DFT results

NiYF6 [P4_2/mcm] was studied in PBE+U, where its volume of the unit cell equals 195.8 Å³ and its number of atoms in the cell equals 16. Ir2Co5 [C2/m] was studied in MACE-MPA-0 (machine-learned potential), where its unit cell volume equals 169.7 Å³ and its number of atoms in the cell equals 14. Cu3Ni5Mn2Gd2 [P2/m] was studied in DFT (r2SCAN), where its volume of the conventional unit cell (Z = 1) equals 173.6 Å³. Bi2MgNa2 [P4/nmm] was studied in r2SCAN+rVV10, where its cell volume equals 290.4 Å³, its number of atoms in the cell equals 10 and its volume per atom equals 29.04 Å³. Within PET-OMat-S (machine-learned potential), GaIn2AlSe4 [I222] is found to have a volume of the unit cell (16 atoms) of 422.9 Å³. IrRbSe2 [R-3m] was studied in DFT-PBEsol, where its unit cell volume (hexagonal axes, 12 atoms) equals 280.9 Å³ and its volume per atom equals 23.41 Å³. Within DFT (r2SCAN), W3TiN4 [Pm-3m] is found to have a volume of the conventional unit cell of 79.76 Å³, a number of atoms in the cell of 8 and a volume per atom of 9.970 Å³. Cu3Au-type Ir3Ti was studied in MS-B86bl, where its unit cell volume (Z = 1) equals 56.46 Å³ and its volume per atom equals 14.11 Å³. Within DFT (LDA), AlPd4Mg3 [I4/mmm] is found to have a volume of the conventional unit cell (16 atoms) of 234.6 Å³ and a volume per atom of 14.66 Å³. Sn2Rh [I4/mcm] was studied in DFT-PBEsol, where its unit cell volume (Z = 4) equals 232.2 Å³. Within DFT (LDA), cubic GeTe is found to have a unit cell volume (8 atoms) of 207.8 Å³. TiHf2N [Cmmm] was studied in optB88-vdW, where its unit cell volume equals 131.6 Å³ and its number of atoms in the cell equals 8. Within r2SCAN+D4, Ba2SeS2 [Cmc21] is found to have a cell volume (Z = 4) of 604.8 Å³. TiCuO3 [Pnma] was studied in PET-OMat-S (machine-learned potential), where its volume of the unit cell (20 atoms) equals 205.0 Å³. Within DFT-PBEsol, Sc3InN4 [C2/m] is found to have a unit cell volume of 184.0 Å³, a number of formula units Z of 2 and a volume per atom of 11.50 Å³. Within PET-OMat-S (machine-learned potential), AlAg3Cu4 [Pmm2] is found to have a unit cell volume of 115.5 Å³ and a number of atoms in the cell of 8.